According to r2SCAN shifted to the HSE06 gap, ZnPtF6 (R-3, rhombohedral) has a refractive index perpendicular to the c axis at 589 nm of 1.75 and a refractive index n in the crystallographic c direction at λ = 589 nm of 1.77.

At the r2SCAN+rVV10 shifted to the HSE06 gap level, KTlSiTe2S (C2/m, monoclinic) shows a refractive index at 589 nm for light polarized nearly perpendicular to the ab plane of 2.88, a b-axis refractive index at 589 nm of 2.93 and a refractive index at 589 nm in a direction 6° from the a axis of 3.00.

According to r2SCAN shifted to the HSE06 gap + SOC, NaTlAg2Te2 (P-3m1, trigonal) has a refractive index perpendicular to the c axis at 589 nm of 3.71 and a refractive index n in the crystallographic c direction at λ = 589 nm of 3.46.

According to r2SCAN+rVV10 shifted to the HSE06 gap, C14H19NO3 (P21, monoclinic) has a b-axis refractive index at 589 nm of 1.61, an index of refraction at 589 nm approximately perpendicular to the bc-plane of 1.68 and a n (λ = 589 nm, E at 7° to c) of 1.75.

According to r2SCAN+rVV10 shifted to the HSE06 gap, TlPaOBr4 (C2/m, monoclinic) has a b-axis refractive index at 589 nm of 2.04, a refractive index at 589 nm normal to the bc plane of 2.11 and a refractive index n in the crystallographic c direction at λ = 589 nm of 2.20.

At the r2SCAN+U shifted to the HSE06 gap level, CaMnTi(PO4)3 (Cc, monoclinic) shows a refractive index at 589 nm normal to the bc plane of 1.83, a b-axis refractive index at 589 nm of 1.84 and a refractive index n in the crystallographic c direction at λ = 589 nm of 1.90.

According to r2SCAN shifted to the HSE06 gap + SOC, CsTl(BH4)2 (R-3m) has a refractive index perpendicular to the c axis at 589 nm of 1.74 and a refractive index n in the crystallographic c direction at λ = 589 nm of 1.72.

According to r2SCAN shifted to the HSE06 gap, PrHo3S6 (P21/m, monoclinic) has a refractive index at 589 nm in a direction 7° from the a axis of 2.65, a b-axis refractive index at 589 nm of 2.68 and a refractive index at 589 nm for light polarized nearly perpendicular to the ab plane of 2.68.